Simulation summary

a fit to the RPA's screening (on r²SCAN's bands) gives KBa4Bi3O (I4/mcm) an inverse range of the screening of 1.12 Å⁻¹. a fit to the RPA's screening (on r²SCAN's bands) predicts that K₂PbIn₂O₆ (Cmcm, #63) has an inverse range of the screening of 1.33 Å⁻¹. a fit to the RPA's screening (on r²SCAN's bands) gives InVO4 (P21/c) an inverse range of the screening of 1.40 Å⁻¹.